Crystal & Symmetry & Functional & Remark & Result \\
\hline
K2IBr & R-3m & r²SCAN+rVV10 & - & maximum phonon frequency 156 1/cm; highest Γ-point LO phonon wavenumber 156 1/cm; arithmetic mean of the phonon frequencies 88 1/cm; Debye temperature ΘD based on the mean phonon frequency ⟨ω⟩ 169 K; largest gap in the phonon spectrum 16 1/cm; phonon zero-point energy EZP 16.3 meV/atom \\
Ge2SbS3 & P21/m & r²SCAN+rVV10 & - & maximum phonon frequency 363 1/cm; arithmetic mean of the phonon frequencies 175 1/cm; Debye temperature ΘD based on the mean phonon frequency ⟨ω⟩ 337 K; largest gap in the phonon spectrum 38 1/cm; phonon zero-point energy EZP 32.6 meV/atom; specific heat at constant volume at 298 K 0.382 J/g·K \\
CuSCN & P6_3mc & r2SCAN & - & maximum phonon frequency 2207 1/cm; highest Γ-point LO phonon wavenumber 2207 1/cm; arithmetic mean of the phonon frequencies 425 1/cm; Debye temperature ΘD based on the mean phonon frequency ⟨ω⟩ 815 K; largest gap in the phonon spectrum 1387 1/cm; phonon zero-point energy EZP 79.0 meV/atom \\
scheelite-type EuMoO4 & - & r2SCAN & may be too low, without LO-TO splitting & maximum phonon frequency 829 1/cm \\
Ti5Si4 & P4_12_12 & r2SCAN & - & maximum phonon frequency 469 1/cm; arithmetic mean of the phonon frequencies 281 1/cm; Debye temperature ΘD based on the mean phonon frequency ⟨ω⟩ 539 K; largest gap in the phonon spectrum 15 1/cm; phonon zero-point energy EZP 52.2 meV/atom; specific heat at constant volume at 298 K 0.543 J/g·K \\
AlTaO4 & Pbcn & r2SCAN & - & maximum phonon frequency 870 1/cm; arithmetic mean of the phonon frequencies 433 1/cm; Debye temperature ΘD based on the mean phonon frequency ⟨ω⟩ 830 K; largest gap in the phonon spectrum 0 1/cm; phonon zero-point energy EZP 80.5 meV/atom; specific heat at constant volume at 298 K 0.382 J/g·K \\
BiVO4 & Pnna & r2SCAN & - & maximum phonon frequency 924 1/cm \\
NaCoF3 & Pnma & r²SCAN+U & - & maximum phonon frequency 519 1/cm; highest Γ-point LO phonon wavenumber 519 1/cm; arithmetic mean of the phonon frequencies 244 1/cm; Debye temperature ΘD based on the mean phonon frequency ⟨ω⟩ 467 K; largest gap in the phonon spectrum 31 1/cm; phonon zero-point energy EZP 45.3 meV/atom \\
Na3Ga(HPO4)(PO4)(OH) & C2/m & r2SCAN & - & maximum phonon frequency 3761 1/cm; highest Γ-point LO phonon wavenumber 3761 1/cm; arithmetic mean of the phonon frequencies 580 1/cm; Debye temperature ΘD based on the mean phonon frequency ⟨ω⟩ 1113 K; largest gap in the phonon spectrum 1581 1/cm; phonon zero-point energy EZP 107.9 meV/atom \\
Ho6RhBi2 & P-62m & r²SCAN+rVV10 & - & maximum phonon frequency 150 1/cm; arithmetic mean of the phonon frequencies 88 1/cm; Debye temperature ΘD based on the mean phonon frequency ⟨ω⟩ 169 K; largest gap in the phonon spectrum 0 1/cm; phonon zero-point energy EZP 16.4 meV/atom; specific heat at constant volume at 298 K 0.146 J/g·K \\
CaAgTeF & P4/nmm & r2SCAN & - & maximum phonon frequency 385 1/cm; highest Γ-point LO phonon wavenumber 385 1/cm; arithmetic mean of the phonon frequencies 143 1/cm; Debye temperature ΘD based on the mean phonon frequency ⟨ω⟩ 275 K; largest gap in the phonon spectrum 0 1/cm; phonon zero-point energy EZP 26.7 meV/atom \\
Nd2Tc2O7 & Fd-3m & r2SCAN & - & maximum phonon frequency 721 1/cm; arithmetic mean of the phonon frequencies 337 1/cm; Debye temperature ΘD based on the mean phonon frequency ⟨ω⟩ 646 K; largest gap in the phonon spectrum 49 1/cm; phonon zero-point energy EZP 62.6 meV/atom; specific heat at constant volume at 298 K 0.361 J/g·K \\
Bi2OS2 & Cmc21 & r2SCAN & - & maximum phonon frequency 489 1/cm; highest Γ-point LO phonon wavenumber 489 1/cm; arithmetic mean of the phonon frequencies 178 1/cm; Debye temperature ΘD based on the mean phonon frequency ⟨ω⟩ 342 K; largest gap in the phonon spectrum 16 1/cm; phonon zero-point energy EZP 33.2 meV/atom \\
Y2Zr2O7 & Fd-3m & r2SCAN & - & maximum phonon frequency 791 1/cm; arithmetic mean of the phonon frequencies 326 1/cm; Debye temperature ΘD based on the mean phonon frequency ⟨ω⟩ 625 K; largest gap in the phonon spectrum 82 1/cm; phonon zero-point energy EZP 60.6 meV/atom; specific heat at constant volume at 298 K 0.461 J/g·K \\
InVF4 & C2/c & r²SCAN+U & - & maximum phonon frequency 619 1/cm; highest Γ-point LO phonon wavenumber 610 1/cm; arithmetic mean of the phonon frequencies 246 1/cm; Debye temperature ΘD based on the mean phonon frequency ⟨ω⟩ 473 K; largest gap in the phonon spectrum 12 1/cm; phonon zero-point energy EZP 45.8 meV/atom \\
BaMg2V2O8 & R-3 & r2SCAN & - & maximum phonon frequency 966 1/cm; highest Γ-point LO phonon wavenumber 966 1/cm; arithmetic mean of the phonon frequencies 394 1/cm; Debye temperature ΘD based on the mean phonon frequency ⟨ω⟩ 755 K; largest gap in the phonon spectrum 252 1/cm; phonon zero-point energy EZP 73.2 meV/atom \\
RbO3 & P2_1/c & r2SCAN & - & maximum phonon frequency 1087 1/cm; arithmetic mean of the phonon frequencies 299 1/cm; Debye temperature ΘD based on the mean phonon frequency ⟨ω⟩ 573 K; largest gap in the phonon spectrum 431 1/cm; phonon zero-point energy EZP 55.6 meV/atom; specific heat at constant volume at 298 K 0.601 J/g·K \\
Rb2Pt(CN)4 & Imma & r2SCAN & - & maximum phonon frequency 2221 1/cm; arithmetic mean of the phonon frequencies 473 1/cm; Debye temperature ΘD based on the mean phonon frequency ⟨ω⟩ 907 K; largest gap in the phonon spectrum 1638 1/cm; phonon zero-point energy EZP 87.9 meV/atom; specific heat at constant volume at 298 K 0.442 J/g·K \\
EuIBr & Pnma & r²SCAN+rVV10 & - & maximum phonon frequency 151 1/cm; highest Γ-point LO phonon wavenumber 151 1/cm; arithmetic mean of the phonon frequencies 85 1/cm; Debye temperature ΘD based on the mean phonon frequency ⟨ω⟩ 164 K; largest gap in the phonon spectrum 0 1/cm; phonon zero-point energy EZP 15.9 meV/atom \\
CuSeO3 & P21/c & r²SCAN+rVV10 & - & maximum phonon frequency 846 1/cm; highest Γ-point LO phonon wavenumber 846 1/cm; arithmetic mean of the phonon frequencies 355 1/cm; Debye temperature ΘD based on the mean phonon frequency ⟨ω⟩ 682 K; largest gap in the phonon spectrum 42 1/cm; phonon zero-point energy EZP 66.1 meV/atom \\
ZnSiTeO6 & P-31c & r2SCAN & - & maximum phonon frequency 824 1/cm; arithmetic mean of the phonon frequencies 450 1/cm; Debye temperature ΘD based on the mean phonon frequency ⟨ω⟩ 864 K; largest gap in the phonon spectrum 30 1/cm; phonon zero-point energy EZP 83.8 meV/atom; specific heat at constant volume at 298 K 0.475 J/g·K \\
GaF3 & Cmcm & r2SCAN & - & maximum phonon frequency 671 1/cm; highest Γ-point LO phonon wavenumber 661 1/cm; arithmetic mean of the phonon frequencies 313 1/cm; Debye temperature ΘD based on the mean phonon frequency ⟨ω⟩ 601 K; largest gap in the phonon spectrum 8 1/cm; phonon zero-point energy EZP 58.3 meV/atom \\
MgMnGe2O6 & C2/c & r²SCAN+U & - & maximum phonon frequency 885 1/cm; highest Γ-point LO phonon wavenumber 867 1/cm; arithmetic mean of the phonon frequencies 395 1/cm; Debye temperature ΘD based on the mean phonon frequency ⟨ω⟩ 759 K; largest gap in the phonon spectrum 115 1/cm; phonon zero-point energy EZP 73.5 meV/atom \\